Simulation summary

Calculations on Mn5SSe3Te (space group R3m) (on the lattice of Zn5SSe3Te) with PBEsol yield a lowest optical phonon at the zone centre (negative if imaginary) of 21.32 cm⁻¹.

Calculations on TiIrRhPb (space group I-4m2, #119) with HSE12 yield a lowest optical phonon at the zone centre (negative if imaginary) of 122.4 cm⁻¹.

With PBEsol, we obtain for a (1 0 0)-oriented mercury selenide surface (space group Pmmn, #59) (6.5 Å slab) a surface ionization energy of 5.57 eV. In experiments on HgSe (F-43m), the surface ionisation energy is 5.8 eV (photoelectric threshold).

Calculations on GaNbF6 (space group R-3, #148) with r²SCAN (remark: has imaginary modes; without LO-TO splitting) yield a top optical phonon of 660 cm⁻¹.

Calculations on gallium antimonate (space group P2_1/c, #14) with r²SCAN yield a mean Bader basin volume (Ga) of 7.0 Å³, a mean Bader basin volume (Sb) of 8.8 Å³ and a mean Bader basin volume (O) of 12.3 Å³.

With r²SCAN+rVV10, we obtain for Ag2MgSnSeS3 (space group Cm, #8) a bulk modulus of 57 GPa.

With r²SCAN+rVV10, we obtain for RbKSiTe2Se (space group C2/m, #12) a mean Bader charge (Rb) of 0.81 e, a mean Bader charge (K) of 0.82 e, a mean Bader charge (Si) of 1.34 e, a mean Bader charge (Te) of -0.83 e and a mean Bader charge (Se) of -1.31 e.

Calculations on a (1 1 0)-oriented LaMoO4 surface (space group C2/c, #15) (La-terminated, with O beneath, from the bulk band edges) with r²SCAN+U yield a surface ionization energy of 3.10 eV.

With BEEF-vdW, we obtain for HfZrTiSe6 (space group P312, #149) (external pressure of 1 GPa) (remark: doubtful: the gap is so narrow that the bands may be crossed or inverted) a calculated smallest direct gap of 0.618 eV.

With r²SCAN, we obtain for LaMg2GaSi (space group I4mm, #107) a plasma frequency of 3.63 eV, a rms Fermi velocity of 5.42 ×10⁵ m/s, a resistivity times mean free path of 22.2 ×10⁻¹⁶ Ω m², a lowest plasma frequency of 3.18 eV, a highest plasma frequency of 4.38 eV and a resistivity times mean free path along best axis of 15.3 ×10⁻¹⁶ Ω m².

Calculations on HfFeRuGe (space group F-43m, #216) with r²SCAN yield an elastic constant (C11) of 378 GPa, an elastic constant (C12) of 142 GPa and an elastic constant (C44) of 105 GPa.

With r²SCAN + spin-orbit coupling, we obtain for Rb2CoMnS4 (space group Fddd, #70) an orbital moments (spins along c, Co) of 0.064 μB.